Computed values

ZnBeS₂ (Pna2₁) was studied in HISS, where its HISS-predicted energy gap equals 5.15 eV and its calculated difference between the lowest direct and fundamental band gaps (E_dir − Eg) in HISS equals 0.06 eV.